First-principles data

## Mn3FeCo4 (space group P4/mmm)
r²SCAN results
Fe magnetic moment: 2.96 Bohr magnetons

## BaAg2Zn2 (space group I4/mmm)
r²SCAN results
formation energy from the elements: -0.2 eV atom⁻¹

## alpha-oxygen (O), at a pressure of 6 GPa
MN15-L results
total magnetic moment per atom: 1.0 μ_B/atom

## CaYAg2Ga4 (space group Amm2)
r²SCAN results
ρλ product along the least favorable axis: 32.3 ×10⁻¹⁶ Ω m²

## Te2SO7 (space group Pmn21)
r²SCAN+rVV10 and r²SCAN results
maximum TSM electromechanical coupling k²: 1.4 %
maximum e31,f of a clamped film: 0.36 C/m2
highest figure of merit for piezoelectric energy harvesting: 1.1 GPa

## BaAg2Te2 (space group P-3m1)
r²SCAN+rVV10 results
principal EFG component Vzz at the Ag site: 1.42 ×10²¹ V/m²
Ag-site field-gradient asymmetry parameter: 0.00
principal EFG component Vzz at the Ba site: -0.57 ×10²¹ V/m²
Ba-site field-gradient asymmetry parameter: 0.00
unsigned quadrupole coupling constant (QCC) of Ba: 3.26 MHz
highest NQR transition frequency for Ba: 1.63 MHz

## boron thiophosphate (space group I222), F substituting for S, in the growth regime where the defect forms most readily
r²SCAN+rVV10 with HSE06 band edges results
energy of defect formation with the Fermi level at the gap centre: 1.49 eV

## HZO (space group Pc), Al substituting for Hf neighboring W substituting for Hf, atomically ordered alloy
PBE0 results
remark: some electrons of Al_Hf–W_Hf(-5) may be the host's own; Al_Hf–W_Hf(-5) may not be converged; some electrons of W_Hf(-4) may be the host's own
pair binding energy (energy cost of separating the pair) for (Al_Hf-W_Hf) (q = -5) from Al_Hf (q = -1) + W_Hf (q = -4): -0.09 eV